Computed values

At the r2SCAN level, WRu3 (space group Pmmn, orthorhombic) shows an interband contribution to ε_2 at 3 eV of 32 and an interband contribution to ε_2 at 5 eV of 12. At the r2SCAN level, Ti4C2P (space group Cmcm, orthorhombic) shows an interband contribution to ε_2 at 3 eV of 16 and an interband contribution to ε_2 at 5 eV of 10. According to r2SCAN, Ti4Ga3 (space group P6_3/m, hexagonal) has an interband contribution to ε_2 at 3 eV of 14 and an interband contribution to ε_2 at 5 eV of 9.8. According to r2SCAN+rVV10, cubic CsHgCl3 (space group Pm-3m) has an interband contribution to ε_2 at 0.5 eV of 0.00, an interband contribution to ε_2 at 0.75 eV of 0.00, an interband contribution to ε_2 at 1 eV of 0.00, an interband contribution to ε_2 at 1.25 eV of 0.01, an interband contribution to ε_2 at 1.5 eV of 0.50 and an interband contribution to ε_2 at 2 eV of 0.83. According to r2SCAN, YMnC2 (space group P6_3/mmc, hexagonal) has an interband contribution to ε_2 at 0.5 eV of 51, an interband contribution to ε_2 at 0.75 eV of 14, an interband contribution to ε_2 at 1 eV of 9.4, an interband contribution to ε_2 at 1.25 eV of 10, an interband contribution to ε_2 at 1.5 eV of 7.0 and an interband contribution to ε_2 at 2 eV of 7.0. According to r2SCAN, Nb2V5W4 (space group P-1, triclinic) has an interband contribution to ε_2 at 0.5 eV of 103, an interband contribution to ε_2 at 0.75 eV of 49, an interband contribution to ε_2 at 1 eV of 30, an interband contribution to ε_2 at 1.25 eV of 27, an interband contribution to ε_2 at 1.5 eV of 27 and an interband contribution to ε_2 at 2 eV of 25. According to r2SCAN, Pt3In2Ga2 (space group C2/m, monoclinic) has an interband contribution to ε_2 at 0.5 eV of 73, an interband contribution to ε_2 at 0.75 eV of 36, an interband contribution to ε_2 at 1 eV of 29, an interband contribution to ε_2 at 1.25 eV of 24, an interband contribution to ε_2 at 1.5 eV of 20 and an interband contribution to ε_2 at 2 eV of 10. According to r2SCAN, Sr2RhIrGa4 (space group Amm2, orthorhombic) has an interband contribution to ε_2 at 3 eV of 7.1 and an interband contribution to ε_2 at 5 eV of 5.2.